Simulation summary

Within r2SCAN+U, YCu4Co3O12 (yttrium copper cobalt oxide) (Im-3) is found to have a number of 2p electrons per oxygen atom in filled states of 5.0 and an occupied O 2p band center relative to the valence band maximum of -3.47 eV. Within r2SCAN+U, CrSbO4 (I4_1md) is found to have an effective mass of conduction electrons within the a–b plane of 0.42 m_0 and an electron effective mass along c of 0.35 m_0. intermetallic VCr8 (I4/mmm) was studied in r²SCAN, where its shear modulus G equals 104 GPa, its E-modulus equals 242 GPa, its ν equals 0.16, its ρ equals 6.65 g/cm^3, its inverse volume compressibility equals 118 GPa and its elastic anisotropy index Aᵁ equals 0.24. intermetallic La2Pt4Al5 (Fmmm) was studied in r²SCAN (remark: metallic, and in good metals electrons carry most of the heat), where its B/G equals 2.37, its vl equals 4.56 km/s, its transverse sound velocity equals 2.37 km/s, its average sound velocity equals 2.66 km/s, its θ_Debye equals 294 K and its amorphous limit of the lattice thermal conductivity equals 0.72 W m-1 K-1. Within r²SCAN, Na2LaO6I (R-3) (+2% biaxial strain in the (11-20) plane) is found to have a lowest Γ-point phonon frequency excluding acoustic modes (imaginary reported as negative) of 84.14 cm-1, a one-third of the trace of the high-frequency dielectric tensor of 3.392 and a polarization-averaged long-wavelength refractive index of 1.842. Within r2SCAN+rVV10, Ag2HgIBr3 (Cm) is found to have a hole effective mass at 8 degrees from the crystallographic c direction of 1.0 m_0, an effective mass of holes in the b direction of 1.9 m_0 and a hole effective mass at 8° from the normal to the bc plane of 2.0 m_0. Within GGA-PBEsol, Au2HPSe4 (P1) is found to have a hole effective mass (harmonic mean over directions) of 0.650 m_0. Ca3Ga3NbSi2O14 (P321) was studied in r²SCAN (remark: signs depend on the cell's orientation), where its SHG coefficient d11 equals -0.96 pm/V.